First-principles data

r2SCAN predicts that BaCa2LaRh (P4/mmm) has an abs. cross section per particle volume (small sphere in water, 400–700 nm) of 29 μm²/μm³ and an abs. cross section per particle volume (small sphere in water, 700–1350 nm) of 8.1 μm²/μm³.
r2SCAN predicts that CaCrFeP2 (I-4m2) has an average Bader volume of Ca of 13.4 Å3, an average Bader volume of Cr of 11.5 Å3, an average Bader volume of Fe of 12.6 Å3 and an average Bader volume of P of 22.4 Å3.
r2SCAN gives Cu5NbO4 (P-1) a formation enthalpy of -1.17 eV atom⁻¹.
r2SCAN with HSE06 band edges predicts that a missing As atom (V_As) in PbAs2O6 (P-31m) has an unpaired electron number in the q = -5 state of 0.00.
r2SCAN gives ScIn2Sn (P4/mmm) a free-carrier plasma energy without interband screening of 6.25 eV, a lowest plasmon excitation energy of 12.88 eV, a localised surface plasmon Q factor (−ε1/ε2) for 633 nm light of 0.52, a solar absorptivity of the opaque material of 28 %, a daylight transmission at 10 nm thickness of 18 % and a spectral extent of optical hyperbolicity of 0.00 eV.
r2SCAN shifted to the HSE06 gap+SOC predicts that Ag2BiF5 (Pnma) has a refractive index extrapolated to infinite wavelength of 1.84, an optical dielectric constant of 3.37, a real refractive index (589 nm) of 1.87, a double refraction at long wavelengths of 0.018, a Δn at 589 nm of 0.021 and an Abbe's number of 32.
r2SCAN and r2SCAN+rVV10 predicts that BaAgAuSiTe4 (C2) has an optical dielectric constant of 10.1, a lattice contribution to the permittivity ε_latt of 6.81, an index of refraction (n) of 3.18, an optical birefringence of 0.346, an electronic zero-frequency reflectivity R(0) of 0.273 and an αe of 46.0 Å³ per formula unit.
PBEsol gives MgPbSn2Te4 (P2/m) a lowest optical-branch frequency at the BZ center (negative for an imaginary mode) of 32.82 cm-1.
r2SCAN gives B2NP (I-42d) (at 3 GPa) a lowest optical-branch frequency at the BZ center (negative for an imaginary mode) of 413.6 cm-1, an average lattice thermal conductivity at 300 K of 201.9 W m-1 K-1, a lattice thermal conductivity perpendicular to the c axis at 300 K of 208.1 W m-1 K-1, a c-axis κ_lat at 300 K of 189.4 W m-1 K-1 and an average lattice thermal conductivity of the isotopically pure crystal at 300 K of 218.3 W m-1 K-1.
HSE06 predicts that IrRh7 (Fm-3m) has a lowest optical-branch frequency at the BZ center (negative for an imaginary mode) of 126.6 cm-1.
r2SCAN predicts that Ru4Ir6Sb11Te9 (P1) has a cell volume per atom of 22.6 Å³/atom.
WC predicts that SrPt5 (P6/mmm) (-1.2% biaxial strain in the (10-10) plane) has a density of electronic states g(E) within roughly 0.2 eV on either side of the Fermi level of 0.596 states/eV per atom, a strain energy of 5.656 meV/atom and a mean biaxial stress (tension positive) of -4.095 GPa.
r2SCAN+rVV10 gives ScB12(100) [Fm-3m]/ZrC(100) [Fm-3m] a work of separation (WoS) of 3.19 J/m2, a minimum interfacial distance of 1.56 angstrom and a Φ(film) − Φ(substrate) of 1.04 eV.
PBEsol predicts that Ti7AlN2 (Fm-3m) has a bulk modulus B of 174 GPa.
PBEsol gives wurtzite ZnO (P63mc) (+0.5% uniaxial strain along [1-100]) a strain energy of 0.106 meV/atom and a longitudinal stress in uniaxial tension (+) or compression (−) of 0.579 GPa.
r2SCAN+U+rVV10 predicts that HfVBr6 (P-31m) (at 600 K) has a third-order force as a percentage of the second-order force for classical thermal displacements of 28, a 4ph percentage of the scattering rate of heat-carrying modes of 36 and a percent of lattice heat conduction due to interband phonon tunneling of 8.